| crystal | space group | case | method | result |
|---|---|---|---|---|
| cubic perovskite CsCaF3 | Pm-3m | at 2 GPa | HSE06 | calculated E_g (direct) 9.508 eV |
| wurtsalt ZnZrN2 | - | - | r2SCAN+D4 | calculated Kane energy E_P of the lowest direct interband transition 1.01 eV; calculated optical absorption edge minus bandgap 0.63 eV |